DFT results

r²SCAN run on Rb₄AuO₄ (I4/m) finished: hole eff. mass (ab plane) = 25 m0, effective mass of holes in the c direction = 1.3 m0
HSE run on C₁₅H₁₈ClNO₂ (P-1) finished: calculated min. direct gap = 4.44 eV, calculated Eg (with SOC) = 4.44 eV
r2SCAN+rVV10 run on AgIn₃P₂Se₂ (P-4m2) finished: K/G = 3.08, longitudinal sound velocity = 4.09 km/s, transverse wave speed cT = 1.95 km/s, mean sound speed = 2.19 km/s, Debye characteristic temperature = 219 K, amorphous limit of the lattice thermal conductivity = 0.50 W m⁻¹ K⁻¹
r²SCAN run on Y3Ru3Al (Cmcm) finished: CIELAB lightness L* = 79, a* value = 2, CIELAB b* = 1, CIE 1976 a,b chroma = 2
r²SCAN run on Hf2ZrCoIr2Al3 (Amm2) finished: per-atom electron population of the occupied Hf(5d) states = 3.0, occupied Hf 5d band center relative to the Fermi level = -2.89 eV, per-atom electron population of the occupied Zr(4d) states = 3.0, occupied Zr 4d band center relative to the Fermi level = -2.70 eV, per-atom electron population of the occupied Co(3d) states = 8.0, occupied Co 3d band center relative to the Fermi level = -1.95 eV
rev-vdW-DF2 run on NbSiSe (P4/nmm) finished: compression modulus = 65 GPa
DFT-LDA run on GeSn₂Zn₃O₆ (P4mm), at 3 GPa finished: CBM effective mass = 0.67 m0
r2SCAN+rVV10 run on Fm-3m KCl(100) on F-43m TiCoSb(110) finished: work of separation = 0.41 J m-2, d_min (film–substrate) = 2.31 Å, interfacial dipole shift = -2.44 eV
PET-OMat-S (machine-learned potential) run on Ti₃AuN (Pm-3m), +3% biaxial (001) strain at constant perpendicular cell length finished: lowest optical-branch frequency at the BZ center (negative for an imaginary mode) = 105.0 1/cm
r²SCAN run on Zn₁₁Sn (I4₁/amd) finished: CIELAB lightness L* = 93, a* value = 0.00, CIELAB b* = 0.00, CIE 1976 a,b chroma = 1
r²SCAN run on PdP₂O₇ (P2₁/c) finished: ΔE(VB1–VB2) = 0.09 eV
HSE06+D3(BJ) run on Sb4O2S2TeSe (Cm) finished: calculated lowest direct band-gap energy E_dir = 1.263 eV
HSE run on CaTiTeO₆ (P312), Ti antisite on the Te site (TiTe) finished: ε(0/-2) − Ev = 1.75 eV, Ec − ε(0/-2) = 2.55 eV
r2SCAN+D3 run on inverse Heusler Fe₂CoGa finished: enthalpy of formation = -0.14 eV atom⁻¹
HSE run on GaAlAs2 (P63mc) finished: calculated min. direct gap = 1.69 eV
GGA-PBEsol run on YAuOS (Cmme), -1% biaxial strain in the (001) plane (remark: doubtful: the gap is so narrow that the bands may be inverted) finished: CBM effective mass = 0.74 m0
r2SCAN+U run on TlMgUCl6 (P-31c) finished: magnetic moment on the uranium atom = 2.72 Bohr magnetons
r²SCAN run on MoIrP (Pnma) finished: elastic modulus c11 = 380 GPa, elastic modulus c12 = 175 GPa, elastic modulus c13 = 233 GPa, elastic modulus c22 = 433 GPa, elastic modulus c23 = 150 GPa, elastic modulus c33 = 488 GPa
r²SCAN run on amorphous Ta2O5, Si on Ta's site, mean over sites, Fermi level at the valence band's top, against Si and bcc Ta (remark: the same calculation in HSE06 failed its lab check; a learned potential made the glass) finished: E_form for charge state 0 = 3.32 eV, E_form for charge state -1 = 3.84 eV, E_form for charge state -2 = 7.65 eV, E_form for charge state -3 = 11.65 eV
r2SCAN+rVV10 run on TlNCl (Immm) finished: average net Bader charge per Tl atom = 0.72 e, average net Bader charge per N atom = -0.02 e, average net Bader charge per Cl atom = -0.70 e
r2SCAN+rVV10 run on Sc4BiSbTe2 (P2/m) finished: intraband plasma frequency = 3.88 eV, r.m.s. Fermi speed = 5.24 ×10⁵ m/s, product of resistivity and mean free path = 18.0 ×10⁻¹⁶ Ω m², ħω_p,min = 3.79 eV, largest intraband plasma frequency = 3.97 eV, ρλ product along the best axis = 17.4 ×10⁻¹⁶ Ω m²
r²SCAN run on ScZnAl2 (Cmcm) finished: mean atomic volume = 16.8 A^3/atom
HSE run on K₃Ag₃As₂ (R-3m), Ag-site vacancy (VAg) (remark: further charges may be stable) finished: ε(+1/-1) − Ev = 0.73 eV, Ec − ε(+1/-1) = 0.91 eV
r²SCAN run on Sr₂Pt₂Au (Immm) finished: DOS at the Fermi level = 0.32 per eV per atom
r²SCAN run on La₂Ni₉Al₁₆ (Immm) finished: EFG tensor eigenvalue Vzz for La = -8.94 ×10²¹ V/m², La quadrupolar asymmetry parameter ηQ = 0.01, La NQCC (absolute value) = 44.6 MHz, highest nuclear quadrupole resonance frequency of lanthanum = 9.55 MHz
r2SCAN+rVV10 run on Nb₂PdTe₆ (C2/m) finished: EFG tensor eigenvalue Vzz for Pd = -2.77 ×10²¹ V/m², Pd quadrupolar asymmetry parameter ηQ = 0.49, Pd NQCC (absolute value) = 44.1 MHz, highest nuclear quadrupole resonance frequency of palladium = 12.7 MHz, EFG tensor eigenvalue Vzz for Nb = 3.74 ×10²¹ V/m², Nb quadrupolar asymmetry parameter ηQ = 0.26
HSE run on BiAsSe₃ (R3m) finished: calculated monolayer band gap = 1.24 eV
HSE run on calcium metatantalate (Pnma), (100) face, terminated by 2 O over Ca, from the bulk band edges finished: CBM depth below vacuum = 3.27 eV
r²SCAN run on Pt₄Si₃Ge (Pm) finished: mean atomic volume = 15.4 A^3/atom
PET-MAD-S 1.6 (machine-learned potential) run on Ba2Pt6GeAs (R-3m), (11-20) surface, 6.7 Å film finished: specific surface energy = 0.98 J m-2
r²SCAN run on Pt₅SiAs (P4/mmm) finished: elastic modulus c11 = 282 GPa, elastic modulus c12 = 219 GPa, elastic modulus c13 = 169 GPa, elastic modulus c33 = 266 GPa, elastic modulus c44 = 0.4 GPa, elastic modulus c66 = 114 GPa
r2SCAN+U, at the ground state's structure run on Li₂LaAlO₄ (I-42m) finished: estimated depth of the Ce³⁺ 5d level below the conduction band edge = 0.77 eV